Simulation summary

Compound, Space group, Functional, Cell volume per atom [A^3/atom]
Ag₂CaSnCl₆, "R3, #146", r²SCAN, 26.6
CrC, Fm-3m, HSE06, 8.9